DFT results

Calculations on La2Pd4Zn3Sn [P-4m2] with DFT-r2SCAN yield an energy above hull of 55 meV/atom, a cohesive energy of 3.90 eV/atom, a states at Fermi level of 0.57 per eV per atom, an unenhanced Sommerfeld coefficient of 13.4 mJ/(mol K²), a density of 8.35 g/cm³ and a formation energy with spin-orbit coupling of -0.707 eV/atom. With DFT-r2SCAN, we obtain for KTlCu2F6 [Fm-3m] an energy above hull of 31 meV/atom, a cohesive energy of 3.72 eV/atom, a states at Fermi level of 0.20 per eV per atom, an unenhanced Sommerfeld coefficient of 4.8 mJ/(mol K²), a density of 6.05 g/cm³ and a formation energy with spin-orbit coupling of -2.099 eV/atom. Calculations on Na3Cd2RhO6 [C2/m] with DFT-r2SCAN yield an energy above hull of 17 meV/atom, a cohesive energy of 3.66 eV/atom, a states at Fermi level of 0.18 per eV per atom, an unenhanced Sommerfeld coefficient of 5.0 mJ/(mol K²) and a density of 5.59 g/cm³. Calculations on CaIr12B6 [R-3m] with DFT-r2SCAN yield an energy above hull of 77 meV/atom, a cohesive energy of 6.82 eV/atom, a states at Fermi level of 0.67 per eV per atom, an unenhanced Sommerfeld coefficient of 29.8 mJ/(mol K²), a density of 16.32 g/cm³ and a formation energy with spin-orbit coupling of -0.243 eV/atom. With DFT-r2SCAN, we obtain for Ba2LaCu3O6 [P4/mmm] an energy above hull of 0.0 meV/atom, a cohesive energy of 5.16 eV/atom, a states at Fermi level of 0.14 per eV per atom, an unenhanced Sommerfeld coefficient of 4.0 mJ/(mol K²) and a density of 6.37 g/cm³. Calculations on BaAg2VSeS3 [P1] with DFT-r2SCAN yield an energy above hull of 60 meV/atom, a cohesive energy of 4.02 eV/atom, a states at Fermi level of 0.10 per eV per atom, an unenhanced Sommerfeld coefficient of 1.84 mJ/(mol K²) and a density of 4.93 g/cm³. Calculations on PdAuTe4 [P2/m] with r2SCAN+rVV10 yield an energy above hull of 3 meV/atom, a cohesive energy of 3.25 eV/atom, a states at Fermi level of 0.49 per eV per atom, an unenhanced Sommerfeld coefficient of 6.90 mJ/(mol K²), a density of 8.72 g/cm³ and a formation energy with spin-orbit coupling of -0.204 eV/atom. Calculations on Zr8C4ON3 [R-3m] with DFT-r2SCAN yield an energy above hull of 10 meV/atom, a cohesive energy of 7.46 eV/atom, a states at Fermi level of 0.22 per eV per atom, an unenhanced Sommerfeld coefficient of 8.5 mJ/(mol K²) and a density of 6.89 g/cm³. Calculations on LaNbSn3 [P63/mmc] with DFT-r2SCAN yield an energy above hull of 62 meV/atom, a cohesive energy of 4.49 eV/atom, a states at Fermi level of 0.33 per eV per atom, an unenhanced Sommerfeld coefficient of 3.95 mJ/(mol K²), a density of 7.51 g/cm³ and a formation energy with spin-orbit coupling of -0.466 eV/atom. With DFT-r2SCAN, we obtain for Zr3CoAl3Ge2 [P-62m] an energy above hull of 22 meV/atom, a cohesive energy of 5.17 eV/atom, a states at Fermi level of 0.38 per eV per atom, an unenhanced Sommerfeld coefficient of 8.19 mJ/(mol K²) and a density of 6.10 g/cm³. Calculations on Ag6Zn6Bi [Immm] with DFT-r2SCAN yield an energy above hull of 31 meV/atom, a cohesive energy of 2.19 eV/atom, a states at Fermi level of 0.26 per eV per atom, an unenhanced Sommerfeld coefficient of 7.9 mJ/(mol K²), a density of 9.48 g/cm³ and a formation energy with spin-orbit coupling of -0.007 eV/atom. With DFT-r2SCAN, we obtain for Zr3BBi [Cmcm] an energy above hull of 0.0 meV/atom, a cohesive energy of 5.71 eV/atom, a states at Fermi level of 0.49 per eV per atom, an unenhanced Sommerfeld coefficient of 5.80 mJ/(mol K²), a density of 8.08 g/cm³ and a formation energy with spin-orbit coupling of -0.586 eV/atom. With DFT-r2SCAN, we obtain for In2AsSe [R-3m] an energy above hull of 117 meV/atom, a cohesive energy of 2.97 eV/atom, a states at Fermi level of 0.19 per eV per atom, an unenhanced Sommerfeld coefficient of 1.80 mJ/(mol K²) and a density of 6.70 g/cm³. With DFT-r2SCAN, we obtain for Li15Si4 [I-43d] an energy above hull of 1 meV/atom, a cohesive energy of 2.48 eV/atom, a states at Fermi level of 0.33 per eV per atom, an unenhanced Sommerfeld coefficient of 14.8 mJ/(mol K²) and a density of 1.20 g/cm³. Experiment gives Li15Si4 (I-43d) a density of 1.179 g/cm³. With DFT-r2SCAN, we obtain for Ca2Mn2C2N [C2/m] an energy above hull of 68 meV/atom, a cohesive energy of 4.78 eV/atom, a states at Fermi level of 0.14 per eV per atom, an unenhanced Sommerfeld coefficient of 2.31 mJ/(mol K²) and a density of 4.00 g/cm³. Calculations on SrMgCu2 [R-3m] with DFT-r2SCAN yield an energy above hull of 53 meV/atom, a cohesive energy of 2.87 eV/atom, a states at Fermi level of 0.47 per eV per atom, an unenhanced Sommerfeld coefficient of 4.44 mJ/(mol K²) and a density of 4.33 g/cm³. With DFT-r2SCAN, we obtain for Mg2ScNb3N6 [C2/m] an energy above hull of 95 meV/atom, a cohesive energy of 6.03 eV/atom, a states at Fermi level of 0.36 per eV per atom, an unenhanced Sommerfeld coefficient of 10.1 mJ/(mol K²) and a density of 5.97 g/cm³. With DFT-r2SCAN, we obtain for BaYNi10 [Pmmm] an energy above hull of 69 meV/atom, a cohesive energy of 4.47 eV/atom, a states at Fermi level of 0.77 per eV per atom, an unenhanced Sommerfeld coefficient of 21.7 mJ/(mol K²) and a density of 8.01 g/cm³. With DFT-r2SCAN, we obtain for TbPtGe [Pnma] (remark: 4f levels left out) an energy above hull of 9 meV/atom, a states at Fermi level of 0.41 per eV per atom, an unenhanced Sommerfeld coefficient of 2.91 mJ/(mol K²), a density of 12.15 g/cm³ and a formation energy with spin-orbit coupling of -1.221 eV/atom. With DFT-r2SCAN, we obtain for Pd3In7 [Im-3m] an energy above hull of 0.0 meV/atom, a cohesive energy of 3.37 eV/atom, a states at Fermi level of 0.17 per eV per atom, an unenhanced Sommerfeld coefficient of 3.9 mJ/(mol K²) and a density of 8.69 g/cm³. With DFT-r2SCAN, we obtain for Ni3RuSi4 [Pm] an energy above hull of 7 meV/atom, a cohesive energy of 5.39 eV/atom, a states at Fermi level of 0.20 per eV per atom, an unenhanced Sommerfeld coefficient of 3.76 mJ/(mol K²) and a density of 6.56 g/cm³. With DFT-r2SCAN, we obtain for Y3Rh3Si2 [Pnma] an energy above hull of 0.0 meV/atom, a cohesive energy of 5.83 eV/atom, a states at Fermi level of 0.50 per eV per atom, an unenhanced Sommerfeld coefficient of 9.44 mJ/(mol K²) and a density of 6.83 g/cm³. With DFT-r2SCAN, we obtain for MgMn3Pd6 [P-1] an energy above hull of 17 meV/atom, a cohesive energy of 4.12 eV/atom, a states at Fermi level of 0.33 per eV per atom, an unenhanced Sommerfeld coefficient of 7.9 mJ/(mol K²) and a density of 9.16 g/cm³. Calculations on CoNiIr [C2/m] with DFT-r2SCAN yield an energy above hull of 59 meV/atom, a cohesive energy of 5.46 eV/atom, a states at Fermi level of 0.96 per eV per atom, an unenhanced Sommerfeld coefficient of 6.81 mJ/(mol K²), a density of 14.14 g/cm³ and a formation energy with spin-orbit coupling of 0.032 eV/atom. With DFT-r2SCAN, we obtain for La2Y3Co [P-1] an energy above hull of 77 meV/atom, a cohesive energy of 4.12 eV/atom, a states at Fermi level of 0.92 per eV per atom, an unenhanced Sommerfeld coefficient of 12.96 mJ/(mol K²) and a density of 5.43 g/cm³. Calculations on K3Pu2ZrS6 [C2/m] with r2SCAN+rVV10 yield an energy above hull of 9 meV/atom, a cohesive energy of 4.78 eV/atom, a states at Fermi level of 0.39 per eV per atom, an unenhanced Sommerfeld coefficient of 10.9 mJ/(mol K²), a density of 4.85 g/cm³ and a formation energy with spin-orbit coupling of -1.885 eV/atom. Calculations on YbPu(BO3)2 [R-3] with r2SCAN+U yield an energy above hull of 20 meV/atom, a states at Fermi level of 0.79 per eV per atom, an unenhanced Sommerfeld coefficient of 18.5 mJ/(mol K²), a density of 7.22 g/cm³ and a states at Fermi level with spin-orbit coupling of 0.86 per eV per atom. With DFT-r2SCAN, we obtain for MnNi5 [P4/mmm] an energy above hull of 80 meV/atom, a cohesive energy of 4.47 eV/atom, a states at Fermi level of 0.98 per eV per atom, an unenhanced Sommerfeld coefficient of 13.86 mJ/(mol K²) and a density of 8.81 g/cm³. Calculations on Pd5Bi6 [Immm] with DFT-r2SCAN yield an energy above hull of 114 meV/atom, a cohesive energy of 3.27 eV/atom, a states at Fermi level of 0.42 per eV per atom, an unenhanced Sommerfeld coefficient of 10.8 mJ/(mol K²), a density of 11.79 g/cm³ and a formation energy with spin-orbit coupling of -0.100 eV/atom. Calculations on Sc2HCl3 [C2/m] with r2SCAN+rVV10 yield an energy above hull of 82 meV/atom, a cohesive energy of 4.32 eV/atom, a states at Fermi level of 0.27 per eV per atom, an unenhanced Sommerfeld coefficient of 3.78 mJ/(mol K²) and a density of 2.71 g/cm³. Calculations on Ag4As [I4/m] with DFT-r2SCAN yield an energy above hull of 88 meV/atom, a cohesive energy of 2.78 eV/atom, a states at Fermi level of 0.34 per eV per atom, an unenhanced Sommerfeld coefficient of 4.00 mJ/(mol K²) and a density of 9.52 g/cm³. With DFT-r2SCAN, we obtain for ScZr4Zn5 [P4/mmm] an energy above hull of 5 meV/atom, a cohesive energy of 3.75 eV/atom, a states at Fermi level of 0.53 per eV per atom, an unenhanced Sommerfeld coefficient of 12.5 mJ/(mol K²) and a density of 6.67 g/cm³.